Computed values

Crystal	Space group	Theory	Remark	Result
hexagonal CaGa2	#194	DFT (PBE)	-	unit cell volume 129.6 Å³; number of formula units Z 2
hcp Si	P63/mmc	r2SCAN+rVV10	-	unit cell volume (2 atoms) 27.26 Å³
rhombohedral NaAcTe2	#166	r2SCAN+rVV10	-	unit-cell volume (hexagonal axes) 436.0 Å³; number of formula units Z 3; volume per atom 36.33 Å³
CdI2-type magnesium iodide	#164	r2SCAN+D4	-	unit cell volume (Z = 1) 104.4 Å³
CrNi5	P-62m	DFT (r2SCAN)	-	unit cell volume 65.40 Å³; number of atoms in the cell 6; volume per atom 10.90 Å³
orthorhombic MnFe14Ge	#65	DFT (r2SCAN)	-	unit cell volume (32 atoms) 381.1 Å³; volume per atom 11.91 Å³
thortveitite-type In2Ge2O7	C2/m	DFT (PBEsol)	-	volume of the unit cell (22 atoms) 286.5 Å³; volume per atom 13.02 Å³
demicheleite-(Br) (bismuth sulfobromide)	-	rev-vdW-DF2	-	unit cell volume 328.2 Å³; number of atoms in the cell 12; volume per atom 27.35 Å³
cubic MoGe	#198	DFT (r2SCAN)	-	conventional cell volume (Z = 4) 122.9 Å³; volume per atom 15.36 Å³
monoclinic MgBiSbF8	#8	HSE06+D3(BJ)	-	volume of the unit cell (Z = 2) 309.0 Å³
monoclinic Cu2Mn2TeO6	#12	hybrid DFT (HSE06)	not the ground state	cell volume V 308.4 Å³; number of atoms in the cell 22
tetragonal Sr2CuZnO4	#123	hybrid DFT (HSE06)	-	cell volume 128.6 Å³; number of atoms in the cell 8; volume per atom 16.07 Å³
LaTlSe2	R-3m	hybrid DFT (HSE06)	-	unit cell volume (hexagonal axes, 12 atoms) 389.4 Å³; volume per atom 32.45 Å³
triclinic BiSb3SeTe5	#1	PBE+D3(BJ)	-	conventional cell volume (10 atoms) 310.4 Å³
orthorhombic I	Cmce	DFT (PBEsol)	-	conventional cell volume 317.3 Å³; number of atoms in the cell 8
tetragonal ordered Ti0.75Zr0.25O2	#121	PBEsol+U	-	cell volume V (24 atoms) 243.7 Å³